At the r2SCAN+rVV10 level, Ia-3 Ho2O3(100) on P21/m Zn3Mo2O9(001) shows a W_sep of 1.37 J/m^2, a minimum interfacial distance of 1.94 Å and a dipole potential step across the interface of 0.310 eV.
At the r2SCAN+rVV10 level, P63/mmc Ti(10-10) on Pnnm NiSb2(101), fit 2 shows a W_sep of 3.11 J/m^2, a minimum interfacial distance of 2.50 Å and a Φ(film) − Φ(substrate) of -0.779 eV.
According to r2SCAN+rVV10, Im-3m Mo(100) on Fm-3m CsH(100), fit 3 (remark: this method failed a lab check: work of separation) has a W_sep of 1.09 J/m^2.
At the r2SCAN+rVV10 level, CoAl (110) in contact with TiSi-terminated Ti₅Si₃ (0001) shows a W_sep of 3.44 J/m^2, a W_adh (upper limit 2 × metal surface energy) of 3.44 J/m^2, a wetting angle of 73 degrees and an equilibrium interfacial distance d0 of 1.96 Å.
According to r2SCAN+rVV10, Fm-3m Ag(110) on Fddd RuAl2(001) (remark: this method failed a lab check: work of separation) has a W_sep of 2.28 J/m^2.
At the r2SCAN+rVV10 level, Cmcm YGe(010) on P-3c1 Mg4Nb2O9(0001) (remark: this method failed a lab check: work of separation) shows a W_sep of 1.44 J/m^2.
According to r2SCAN+rVV10, CoF₂ (110) grown on Ca₃SiO (001) has a W_sep of 1.65 J/m^2, a minimum interfacial distance of 2.22 Å and a dipole potential step across the interface of 2.93 eV.
At the r2SCAN+rVV10 level, In(101) on N-ended MoN(11−20) (δ-MoN structure) shows a W_sep of 0.90 J/m^2, a W_adh (upper limit 2 × metal surface energy) of 0.90 J/m^2, a wetting angle of 41 degrees and an equilibrium interfacial distance d0 of 1.59 Å.
According to r2SCAN+rVV10, hexagonal GaN (101̄0) grown on RuAs₂ (010) has a W_sep of 1.67 J/m^2, a minimum interfacial distance of 1.85 Å and a dipole potential step across the interface of -0.0715 eV.
According to r2SCAN+rVV10, TiAl₃ (101) grown on BaSi₂O₅ (100) (remark: this method failed a lab check: work of separation) has a W_sep of 0.610 J/m^2.
At the r2SCAN+rVV10 level, KBiS₂ (112̄0) grown on KLaTe₂ (101̄1) shows a W_sep of 0.46 J/m^2, a minimum interfacial distance of 2.80 Å and a dipole potential step across the interface of -0.34 eV.
According to r2SCAN+rVV10, Fm-3m YSe(100) on I41/a BaWO4(001) (remark: this method failed a lab check: work of separation) has a W_sep of 0.98 J/m^2.
At the r2SCAN+rVV10 level, ZnSnSb₂ (110) grown on GaSb (110) shows a W_sep of 1.34 J/m^2, a minimum distance across the interface of 2.59 Å and a potential energy step across the interfacial dipole layer of 0.02 eV.
According to r2SCAN+rVV10, Fe₃O₄ (100) grown on monoclinic Al₂O₃ (100) (remark: this method failed a lab check: work of separation) has a W_sep of 1.82 J/m^2.
According to r2SCAN+rVV10, ScGe (010) grown on cubic GeTe (111) (remark: this method failed a lab check: work of separation) has a W_sep of 1.17 J/m^2.
At the r2SCAN+rVV10 level, monoclinic MoO₂ (010) grown on ScSi (001) shows a W_sep of 2.27 J/m^2, a minimum interfacial distance of 1.72 Å and a Φ(film) − Φ(substrate) of 1.02 eV.